Simulation summary

formula, space group, functional, energy above hull (E_hull) [meV per atom], atomization energy per atom [eV atom⁻¹], N(EF) [per eV per atom], unrenormalized Sommerfeld coefficient γ0 [mJ/(mol K²)], volumetric mass density [g/cm^3], heat of formation with spin-orbit effects included [eV atom⁻¹]
La6 Ru2 Sn1, C2/m, r2SCAN, 77, 4.79, 0.78, 16.56, 7.23, -0.404